Computed values

MgO (100) on a LiRhO2 (0001) substrate, lattice match 2 | r2SCAN+rVV10 | work of separation 0.893 J/m² | shortest distance across 1.82 Å | interface dipole 0.799 eV
ZrSi2 (010) on a Sr3SiO (010) substrate | r2SCAN+rVV10 (remark: this method failed a lab check: work of separation) | work of separation 1.69 J/m²
ZnSiAs2 (110) on an AlInP2 (100) [zincblende (110)] substrate, lattice match 2 | r2SCAN+rVV10 | work of separation 1.94 J/m² | shortest distance across 2.29 Å | interface dipole 0.0757 eV
YOF (0001) on a PbTi3O7 (001) substrate | r2SCAN+rVV10 | work of separation 1.21 J/m² | shortest distance across 2.00 Å | interface dipole -0.48 eV
PtTe2 (0001) on a TbAs (100) substrate | r2SCAN+rVV10 | work of separation 0.55 J/m² | shortest distance across 3.21 Å | contact potential 0.51 eV
Cmcm CsCuO(100) on Pnna GeAsSe(001) | r2SCAN+rVV10 | work of separation 0.450 J/m² | shortest distance across 3.12 Å | interface dipole -1.32 eV
Pd (110) on a Si2N2O (110) substrate, lattice match 3 | r2SCAN+rVV10 (remark: this method failed a lab check: work of separation) | work of separation 1.92 J/m²
Si3Ge (110) [diamond structure (100)] on an Ag2ZnSnS4 (001) substrate | r2SCAN+rVV10 | work of separation 1.73 J/m² | shortest distance across 2.16 Å | interface dipole 0.345 eV
P4/mmm MnPt(001) on P-43m Cu3NbS4(100) | r2SCAN+rVV10 (remark: this method failed a lab check: work of separation) | work of separation 1.16 J/m²
Pt (100) on a LaRu2 (100) substrate, lattice match 2 | r2SCAN+rVV10 | work of separation 4.55 J/m² | shortest distance across 2.65 Å | contact potential 2.17 eV
CoSi (111) on a Sm (0001) substrate | r2SCAN+rVV10 | work of separation 3.96 J/m² | shortest distance across 2.76 Å | contact potential 1.51 eV
R3m MoS2(0001) on I-42d ZnSiAs2(101) | r2SCAN+rVV10 | work of separation 0.219 J/m² | shortest distance across 2.98 Å | interface dipole 0.0717 eV